Computed values

formula & symmetry & functional & result \\
\hline
B2 ScAg & Pm-3m & MACE-MPA-0 (machine-learned potential) & cell volume V 40.89 Å³; number of atoms in the cell 2 \\
palladium titanium telluride (PdTi2Te4) & C2/m & GGA-PBEsol & cell volume V (14 atoms) 322.0 Å³ \\
platinum tin fluoride (PtSnF6) & R-3 & r²SCAN & cell volume V (hexagonal axes) 344.2 Å³; number of formula units Z 3 \\
cesium thallium thorium telluride (Cs3TlTh2Te6) & C2/m & r2SCAN+rVV10 & cell volume V 1030 Å³; number of formula units Z 2 \\
cobalt germanide (CoGe2) & Pnnm & PET-OMat-S (machine-learned potential) & cell volume V 92.69 Å³; number of formula units Z 2 \\
intermetallic NbMo14Cr & P4/mmm & r²SCAN & cell volume V 248.5 Å³; number of atoms in the cell 16 \\
La2Au2Cd & P4/mbm & r²SCAN & cell volume V (10 atoms) 266.7 Å³ \\
F6 Fe1 O1 Sb1 & Cc & r2SCAN+U & cell volume V (Z = 4) 549.0 Å³; volume per atom 15.25 Å³ \\